Computed values

## Ca<sub>3</sub>MgAl<sub>8</sub> (space group R3m, No. 160)
r2SCAN results
bare plasma frequency ω<sub>pl</sub>: 5.88 eV
Fermi velocity v<sub>F</sub> (rms): 8.10 ×10⁵ m/s
ρ·λ: 11.8 ×10⁻¹⁶ Ω m²
minimum plasma energy ħω_p: 5.63 eV
plasma frequency along the direction where it is highest: 6.00 eV
resistivity × MFP along the best axis: 11.3 ×10⁻¹⁶ Ω m²

## CaLa<sub>2</sub>Pd (space group Cmcm, No. 63)
r2SCAN results
bare plasma frequency ω<sub>pl</sub>: 2.45 eV
Fermi velocity v<sub>F</sub> (rms): 2.88 ×10⁵ m/s
ρ·λ: 25.6 ×10⁻¹⁶ Ω m²
minimum plasma energy ħω_p: 2.04 eV
plasma frequency along the direction where it is highest: 2.96 eV
resistivity × MFP along the best axis: 18.8 ×10⁻¹⁶ Ω m²

## CaAcRhZn (space group Amm2, No. 38)
r2SCAN results
bare plasma frequency ω<sub>pl</sub>: 3.36 eV
Fermi velocity v<sub>F</sub> (rms): 4.42 ×10⁵ m/s
ρ·λ: 20.9 ×10⁻¹⁶ Ω m²
minimum plasma energy ħω_p: 2.66 eV
plasma frequency along the direction where it is highest: 3.74 eV
resistivity × MFP along the best axis: 17.8 ×10⁻¹⁶ Ω m²

## Li2Mg2NiRhIn2 (space group P-4m2)
r2SCAN results
bare plasma frequency ω<sub>pl</sub>: 6.09 eV
Fermi velocity v<sub>F</sub> (rms): 7.52 ×10⁵ m/s
ρ·λ: 10.4 ×10⁻¹⁶ Ω m²
minimum plasma energy ħω_p: 5.82 eV
plasma frequency along the direction where it is highest: 6.22 eV
resistivity × MFP along the best axis: 9.83 ×10⁻¹⁶ Ω m²

## Ti<sub>4</sub>V<sub>3</sub>Co<sub>5</sub> (space group Amm2, No. 38)
r2SCAN results
bare plasma frequency ω<sub>pl</sub>: 2.21 eV
Fermi velocity v<sub>F</sub> (rms): 1.59 ×10⁵ m/s
ρ·λ: 16.9 ×10⁻¹⁶ Ω m²
minimum plasma energy ħω_p: 1.66 eV
plasma frequency along the direction where it is highest: 2.74 eV
resistivity × MFP along the best axis: 11.1 ×10⁻¹⁶ Ω m²

## La<sub>2</sub>Pt<sub>8</sub>Si (space group Amm2, No. 38)
r2SCAN results
bare plasma frequency ω<sub>pl</sub>: 3.85 eV
Fermi velocity v<sub>F</sub> (rms): 5.13 ×10⁵ m/s
ρ·λ: 17.8 ×10⁻¹⁶ Ω m²
minimum plasma energy ħω_p: 3.04 eV
plasma frequency along the direction where it is highest: 4.64 eV
resistivity × MFP along the best axis: 12.4 ×10⁻¹⁶ Ω m²

## NiRh<sub>5</sub>Zn<sub>6</sub> (space group Immm, No. 71)
r2SCAN results
bare plasma frequency ω<sub>pl</sub>: 5.82 eV
Fermi velocity v<sub>F</sub> (rms): 6.35 ×10⁵ m/s
ρ·λ: 9.85 ×10⁻¹⁶ Ω m²
minimum plasma energy ħω_p: 5.54 eV
plasma frequency along the direction where it is highest: 6.12 eV
resistivity × MFP along the best axis: 9.11 ×10⁻¹⁶ Ω m²

## Ti2Fe3Sn2 (space group R3m)
r2SCAN results
bare plasma frequency ω<sub>pl</sub>: 2.08 eV
Fermi velocity v<sub>F</sub> (rms): 1.92 ×10⁵ m/s
ρ·λ: 23.4 ×10⁻¹⁶ Ω m²
minimum plasma energy ħω_p: 1.18 eV
plasma frequency along the direction where it is highest: 2.41 eV
resistivity × MFP along the best axis: 17.4 ×10⁻¹⁶ Ω m²

## YPt<sub>2</sub>In (space group P2<sub>1</sub>/m, No. 11)
r2SCAN results
bare plasma frequency ω<sub>pl</sub>: 4.48 eV
Fermi velocity v<sub>F</sub> (rms): 5.94 ×10⁵ m/s
ρ·λ: 15.6 ×10⁻¹⁶ Ω m²
minimum plasma energy ħω_p: 2.98 eV
plasma frequency along the direction where it is highest: 6.11 eV
resistivity × MFP along the best axis: 9.32 ×10⁻¹⁶ Ω m²

## Li<sub>2</sub>Au<sub>2</sub>GaGe (space group P-6m2, No. 187)
r2SCAN results
bare plasma frequency ω<sub>pl</sub>: 6.92 eV
Fermi velocity v<sub>F</sub> (rms): 11.1 ×10⁵ m/s
ρ·λ: 11.7 ×10⁻¹⁶ Ω m²
minimum plasma energy ħω_p: 6.72 eV
plasma frequency along the direction where it is highest: 7.32 eV
resistivity × MFP along the best axis: 11.7 ×10⁻¹⁶ Ω m²

## Hf<sub>2</sub>IrCu (space group P4/mmm, No. 123)
r2SCAN results
bare plasma frequency ω<sub>pl</sub>: 4.24 eV
Fermi velocity v<sub>F</sub> (rms): 4.05 ×10⁵ m/s
ρ·λ: 12.6 ×10⁻¹⁶ Ω m²
minimum plasma energy ħω_p: 4.00 eV
plasma frequency along the direction where it is highest: 4.68 eV
resistivity × MFP along the best axis: 11.1 ×10⁻¹⁶ Ω m²

## Ca<sub>4</sub>Rh<sub>3</sub> (space group C2/c, No. 15)
r2SCAN results
bare plasma frequency ω<sub>pl</sub>: 2.22 eV
Fermi velocity v<sub>F</sub> (rms): 2.55 ×10⁵ m/s
ρ·λ: 28.7 ×10⁻¹⁶ Ω m²
minimum plasma energy ħω_p: 1.86 eV
plasma frequency along the direction where it is highest: 2.50 eV
resistivity × MFP along the best axis: 21.6 ×10⁻¹⁶ Ω m²